- Ba2TiO4 in I4/mmm: r2SCAN energy separation ΔE to the next valence band 0.38 eV
- In2AsP in P-4m2, (001) surface, ending in half a plane of In over P, from the bulk band edges: HSE06 surface ionization potential 5.03 eV